CdHgSSe (space group P3m1) by PBE → volume of the unit cell (4 atoms) 113.3 Å³
Pd8Ga (space group I4/mmm, no. 139) by PET-MAD-S 1.6 (machine-learned potential) → volume of the unit cell (Z = 2) 265.7 Å³, volume per atom 14.76 Å³
Mo6PtAl (space group Pm-3, no. 200) by PET-OMat-S (machine-learned potential) → volume of the unit cell (Z = 1) 124.3 Å³
Na3SeH (space group Pm-3m, no. 221) by HSE06 → volume of the unit cell 91.78 Å³, number of formula units Z 1
MoSiC2 (space group P6_3mc, no. 186) by r²SCAN → volume of the unit cell 92.97 Å³, number of atoms in the cell 8
MoO3 (space group P6_3/m, no. 176) by r²SCAN → volume of the unit cell 369.4 Å³, number of formula units Z 6, volume per atom 15.39 Å³
alpha-CaAlF5 by r2SCAN+rVV10 → volume of the unit cell 360.9 Å³, number of formula units Z 4
RuCu2 (space group Immm, no. 71) by r²SCAN → volume of the unit cell (Z = 2) 74.05 Å³
ordered Mg0.2Cd0.4Hg0.4Se (space group R3m, no. 160) by r2SCAN+SOC → volume of the unit cell (hexagonal axes, 30 atoms) 854.0 Å³
LiAg (space group I41/amd) by PET-MAD-S 1.6 (machine-learned potential) → volume of the unit cell (Z = 4) 132.1 Å³
SrZrN2 (space group I-42d) by PBEsol → volume of the unit cell (16 atoms) 279.2 Å³
AlNiP (space group P4/nmm) by SCAN → volume of the unit cell 77.93 Å³, number of atoms in the cell 6
Zr5Cu3 (space group P4/mmm, no. 123) by r²SCAN → volume of the unit cell (8 atoms) 150.6 Å³
MgZn2Te3 (space group P3m1, no. 156) by GAM → volume of the unit cell 196.8 Å³, number of formula units Z 1, volume per atom 32.80 Å³
chalcopyrite CuAlS2 by PET-MAD-S 1.6 (machine-learned potential) → volume of the unit cell 293.8 Å³, number of atoms in the cell 16, volume per atom 18.36 Å³
Y2ScGaN4 (space group Cmmm, no. 65) by PBEsol → volume of the unit cell 202.7 Å³, number of formula units Z 2
Zr5In2C3 (space group R-3m) by r²SCAN → volume of the unit cell (hexagonal axes, 30 atoms) 520.2 Å³
Sr2CaCl6 (space group P42/mnm) by r2SCAN+rVV10 → volume of the unit cell 562.5 Å³, number of formula units Z 2
ordered Fe3Sn0.5Si1.5Pb (space group P3m1, no. 156) by PBE → volume of the unit cell 186.9 Å³, number of atoms in the cell 12, volume per atom 15.57 Å³
Y8C4Bi (space group C2/m) by PET-OMat-S (machine-learned potential) → volume of the unit cell 576.6 Å³, number of atoms in the cell 26
MnP-type PtGe (space group Pnma) by PBE → volume of the unit cell (Z = 4) 134.7 Å³, volume per atom 16.84 Å³
W (space group Im-3m) by TM → volume of the unit cell (2 atoms) 31.76 Å³, volume per atom 15.88 Å³
AgAuS (space group Cmcm, no. 63) by LDA (remark: doubtful: it relaxed to a cell whose proportions differ from the given one's by over 8%) → volume of the unit cell (Z = 4) 219.1 Å³, volume per atom 18.26 Å³
NbZr3Ga2 (space group Fmm2, no. 42) by PBEsol → volume of the unit cell 452.1 Å³, number of formula units Z 4, volume per atom 18.84 Å³
Heusler TaRu2Al (space group Fm-3m, no. 225) by WC → volume of the unit cell (16 atoms) 232.1 Å³
Cd2HgZn2Te5 (space group I-4m2, no. 119) by PBEsol → volume of the unit cell 633.2 Å³, number of formula units Z 2, volume per atom 31.66 Å³
CdF2 (space group R-3m, no. 166) by r2SCAN+rVV10 → volume of the unit cell (hexagonal axes, Z = 6) 238.7 Å³
ScTaVO6 (space group P42nm) by r2SCAN+U → volume of the unit cell (Z = 2) 200.5 Å³
Sc4PtZnAlGa (space group R3m, no. 160) by PET-OMat-S (machine-learned potential) → volume of the unit cell (hexagonal axes, 24 atoms) 453.1 Å³
PbGeSi4 (space group P3m1, no. 156) by r²SCAN → volume of the unit cell 140.4 Å³, number of atoms in the cell 6
Al2B2PAs3 (space group Cm, no. 8) by PBEsol → volume of the unit cell 276.7 Å³, number of formula units Z 2
Na2InSbI6 (space group R3, no. 146) by r²SCAN → volume of the unit cell (hexagonal axes, 30 atoms) 1238 Å³